{"compound": "In2MgTe4", "space_group": "I-4, no. 82", "observed": "In2MgTe4 (β-Cu2HgI4 type, I-42m): density 5.39 g/cm³", "method": "r2SCAN+rVV10", "energy above the ground-state hull [meV per atom]": 0.0, "cohesive energy [eV/atom]": 3.05, "ρ [g/cm³]": 5.15, "formation energy per atom including spin-orbit coupling [eV/atom]": -0.601}
{"compound": "Al2CuAgSe4", "space_group": "I-42m, no. 121", "method": "r²SCAN", "computed bandgap [eV]": 1.09}